Calculated properties

| compound | symmetry | experimental value | theory | bulk elastic modulus [GPa] |
|---|---|---|---|---|
| ordered PbGe0.5Si3.5 | Imm2, No. 44 | - | r2SCAN | 73 |
| alpha-MoSi2 | - | bulk modulus 193.5 GPa (tetragonal, about 96% dense, 6.041 g/cc) | rVV10 | 196 |
| Hf3Zr3AuSn | R3 | - | PBEsol | 125 |
| Fe3Pd4Cu | P4/mmm, No. 123 | - | r2SCAN | 177 |